Computed values

Cs2N3I (space group P4/mbm) by SevenNet-0 (machine-learned potential) → Voigt–Reuss–Hill shear modulus 5.36 GPa, VRH-averaged elastic modulus E 13.31 GPa, elastic stiffness c11 17.49 GPa, elastic stiffness c12 6.42 GPa, elastic stiffness c13 3.78 GPa, elastic stiffness c33 15.08 GPa
AuBi (space group P63/mmc) by HSEsol → density of states within about 0.2 eV of the Fermi energy 0.335 states/eV per atom, average vF 10.98 10⁵ m/s
monoclinic Ti2Au8Zn (space group No. 12) by r²SCAN → ΔHf -0.27 eV atom⁻¹
MgCu2SiS4 (space group Pmn21), Ti substituting for Cu, 1 in 8 by r²SCAN → net spin magnetic moment per cell 3 Bohr magnetons, largest local magnetic moment (spin contribution) 1.697 Bohr magnetons
trigonal CaCd2O3 (space group No. 164) by r²SCAN → E_hull 5 meV per atom, atomization energy per atom 4.04 eV atom⁻¹, density 6.55 g cm⁻³
orthorhombic PuBrF2 (space group No. 63) by r²SCAN+U → E_hull 24 meV per atom, density 7.88 g cm⁻³
Np2OF8 (space group Immm) by r²SCAN+rVV10 shifted to the HSE06 gap → long-wavelength refractive index 1.63, optical permittivity ε_opt 2.67, index of refraction at 589 nm 1.66, double refraction at long wavelengths 0.261, optical birefringence at 589 nm 0.281, νd 34
trigonal LiMgCr6GaC3 (space group No. 156) by PBEsol+DMFT at 600 K with a fixed double counting, paramagnetic → paramagnetic DMFT band gap 0.0 eV, DMFT mass renormalization 1.47, DMFT electronic specific heat coefficient per formula unit 35.1 mJ/(mol K²), largest single-axis instantaneous local moment from dynamical mean-field theory 2.09 Bohr magnetons, largest long-lived local moment along one axis in paramagnetic DMFT 0.54 Bohr magnetons